At the HSE06+D3 level, monoclinic W2NbS5Cl (#6) shows a volume of the unit cell (18 atoms) of 310.1 Å³.

According to DFT-LDA, rhombohedral ZrNCl (#166) has a unit cell volume (hexagonal axes, Z = 6) of 297.7 Å³.

At the r2SCAN meta-GGA level, PrB4 (P4/mbm) shows a conventional cell volume (Z = 4) of 219.2 Å³.

At the r2SCAN meta-GGA level, PtNi3Si8 (Cmmm) shows a cell volume (24 atoms) of 331.6 Å³.

At the GGA-PBEsol level, rhombohedral VNaSe2 (#166) shows a volume of the unit cell (hexagonal axes) of 243.6 Å³, a number of atoms in the cell of 12 and a volume per atom of 20.30 Å³.

According to r2SCAN meta-GGA, orthorhombic Sn2CrTiO8 (#71) has a conventional cell volume of 264.5 Å³ and a number of atoms in the cell of 24.

At the EAM (force field) level, tetragonal Al2Ti (#141) shows a unit cell volume of 398.5 Å³ and a number of atoms in the cell of 24.

At the r2SCAN meta-GGA level, orthorhombic LiVO5P (#62) shows a unit cell volume (Z = 4) of 334.7 Å³.